Computed values

Task: estimate the r2SCAN result for tetragonal Cu₂NbO₈Sr₂Y [P4/mmm, tetragonal].
Answer: Neel temperature 271 K, mean field temperature 431 K, Curie Weiss temperature -305 K, magnon bandwidth 453 meV, fastest magnon speed 160 km/s and slowest magnon speed 13 km/s

Task: estimate the HSE06+SOC result for holes in IrBiAs [P21/c].
Answer: highest power factor over relaxation time (300 K) 12 ×10¹⁰ W/(m K² s), highest power factor over relaxation time (600 K) 34 ×10¹⁰ W/(m K² s) and highest power factor over relaxation time (900 K) 56 ×10¹⁰ W/(m K² s)

Q: What does HISS give for B20 PtAl [P213] (+3.6% uniaxial strain along [111])?
A: The volume is 14.5 Å³/atom.

Q: What does r2SCAN give for cubic intermetallic FeBe₄Al [F4̄3m, cubic]?
A: The field gradient Vzz (Al) is 0.28 ×10²¹ V/m², the field gradient's asymmetry (Al) is 0.00, the quadrupole coupling size (Al) is 0.993 MHz and the highest NQR line (Al) is 0.298 MHz.

Q: What does r2SCAN give for tetragonal intermetallic Ca₂YAg [P4mm, tetragonal]?
A: The width of hyperbolic range is 0.00 eV and the mean interband ε2 from 800 to 2500 nm is 37.

Q: What does r2SCAN+rVV10 give for orthorhombic potassium thallium chloride K₄TlCl₅ [Immm, orthorhombic]?
A: The field gradient Vzz (Tl) is -2.95 ×10²¹ V/m² and the field gradient's asymmetry (Tl) is 0.58.

Task: estimate the r2SCAN result for tetragonal intermetallic CaMgSn [P4/nmm, tetragonal].
Answer: rms displacement at 298 K (Ca, c) 0.107 Å, rms displacement at 298 K (Ca, perpendicular to c) 0.117 Å, rms displacement at 298 K (Mg, c) 0.107 Å, rms displacement at 298 K (Mg, perpendicular to c) 0.103 Å, rms displacement at 298 K (Sn, c) 0.096 Å and rms displacement at 298 K (Sn, perpendicular to c) 0.095 Å

Task: estimate the rev-vdW-DF2 result for NbPt4S6Se4 [P3m1] (+2.4% uniaxial strain along [11-20]).
Answer: density of states within about 0.4 eV of the Fermi level 0.287 states/eV per atom, energy relative to the unstrained cell 4.438 meV/atom and uniaxial stress, positive in tension 3.052 GPa

Task: estimate the r2SCAN+rVV10 and r2SCAN result for CdZnTe2 [I-42d] (remark: signs depend on the cell's orientation).
Answer: piezoelectric strain coefficient (d14) 1.6 pC/N and piezoelectric strain coefficient (d36) 1.0 pC/N

Q: What does HSE06 give for monoclinic sodium manganese scandium selenide Na₃Mn₂ScSe₆ [C2/m, monoclinic]?
A: The theoretical gap of one spin is 2.60 eV.

Task: estimate the HSE06 result for GeVAsO6 [P312].
Answer: theoretical smallest direct gap 0.920 eV and hole mass (harmonic mean over directions) 0.550 m_e

Task: estimate the r2SCAN result for Ca4TiTa3N8 [R-3m].
Answer: resistivity times mean free path along worst axis 20.0 ×10⁻¹⁶ Ω m²

Task: estimate the r2SCAN result for the (0001) surface of YbHgSn [P63mc] (ending in Sn over Hg).
Answer: work function 4.45 eV

Q: What does r2SCAN shifted to the HSE06 gap give for monoclinic strontium scandium osmium oxide Sr₂ScOsO₆ [P2₁/c, monoclinic]?
A: The theoretical onset above band gap is 0.96 eV, the onset of direct absorption at 10 per μm is 2.88 eV, the direct absorption at 589 nm is 0.00 per μm and the efficiency of an ideal solar cell 0.5 μm thick by direct absorption is 6.9 %.

Q: What does r2SCAN give for tetragonal cesium actinium niobium oxide CsAcNb₂O₇ [P4/mmm, tetragonal]?
A: The bulk modulus is 83 GPa.

Task: estimate the PBEsol result for ZnIn2SnN4 [I-4].
Answer: volume 14.4 Å³/atom

Q: What does PBEsol+SOC give for La2PtAuAl6 [P4mm]?
A: The phonon energy below which half of the resistivity at 77 K lies is 11 meV.

Q: What does vdW-DF3-opt1 give for rhombohedral As₄Se₃ [R3̄m, rhombohedral]?
A: The lowest optical phonon at the zone centre (negative if imaginary) is 38.47 cm⁻¹.

Task: estimate the r2SCAN result for tetragonal intermetallic HfTi₂Rh [P4/mmm, tetragonal].
Answer: nearest neighbours (Ti–Rh) 2.68 Å and nearest neighbours (Hf–Ti) 2.96 Å

Q: What does SOGGA11 give for tetragonal intermetallic TiPd₂ [I4/mmm, tetragonal] (uniaxial strain ∥ [001]: -1%)?
A: The volume is 15.7 Å³/atom.

Measurements on Bi12GeO20 (I23) find a static permittivity of 40 (unclamped).
Task: estimate the r2SCAN result for cubic Bi₁₂GeO₂₀ [I23, cubic].
Answer: static dielectric constant 37.5

Q: What does HSE06 give for the v_{Ge}–Hᵢ pair in rutile GeO₂ (remark: v_Ge–H_i can rearrange into a lower defect; v_Ge can rearrange into a lower defect)?
A: The binding energy (positive if they attract) (v_Ge(-3) + H_i(+1) → v_Ge–H_i(-2)) is 3.14 eV.

When O2Si (alpha quartz, P3121) is measured, the formation enthalpy is -910.7 kJ/mol (single crystal, 298.15 K).
Task: estimate the r2SCAN result for AST-type O₂Si [Fm3̄m, cubic].
Answer: formation energy -3.00 eV/atom

Q: What does r2SCAN+rVV10 give for Cmcm Ta3N5(001) on C2/c Nb2O5(100)?
A: The work of separation is 1.32 J/m², the shortest distance across is 1.92 Å and the interface dipole is 0.181 eV.

Task: estimate the r2SCAN+rVV10 result for monoclinic potassium zirconium sulfide K₃ZrS₃ [C2/m, monoclinic].
Answer: electrons per atom (filled shells, K 3p) 6.0, band centre from the valence band top (filled shells, K 3p) -15.63 eV, electrons per atom (filled shells, Zr 4d) 3.0, electrons per atom (filled shells, S 3p) 5.0 and band centre from the valence band top (filled shells, S 3p) -3.89 eV

Task: estimate the r2SCAN result for orthorhombic LaSSe₂Yb [Cmc2₁, orthorhombic] (uniaxial strain ∥ [010]: +1.5%) (remark: 4f levels left out).
Answer: hole mass (harmonic mean over directions) 0.527 m_e, energy relative to the unstrained cell 1.145 meV/atom and uniaxial stress, positive in tension 0.954 GPa

Task: estimate the PET-OMat-S (machine-learned potential) result for Sr2Si3 [Cmcm].
Answer: formation energy -0.39 eV/atom

Task: estimate the r2SCAN result for MgZn [Cmcm].
Answer: unscreened plasma energy of free electrons 7.61 eV, least unscreened plasma energy over polarisations 6.28 eV, lowest plasmon 11.66 eV, plasmonic quality −ε1/ε2 at 633 nm 0.84, sunlight absorbed by an opaque piece 21 % and daylight through a 10 nm film 11 %

Q: What does TM give for the (001) surface of NbPtGe [Pnma] (7.5 Å film)?
A: The density of states within about 0.2 eV of the Fermi level is 0.731 states/eV per atom.

Q: What does r2SCAN+U+rVV10 give for orthorhombic BrClFe [Cmc2₁, orthorhombic]?
A: The volume is 23.6 Å³/atom.

Q: What does PBEsol give for monoclinic CdHg₃SSe₂Te [Cm, monoclinic]?
A: The volume is 29.1 Å³/atom.

Task: estimate the HSE06+SOC result for electrons in triclinic C₆H₆BrCdNO₃ [P1̄, triclinic].
Answer: Seebeck coefficient at 300 K (doping 1e+18 per cm³) -668 μV/K, Seebeck coefficient at 300 K (doping 1e+19 per cm³) -470 μV/K, Seebeck coefficient at 300 K (doping 1e+20 per cm³) -271 μV/K and Seebeck coefficient at 300 K (doping 1e+21 per cm³) -79 μV/K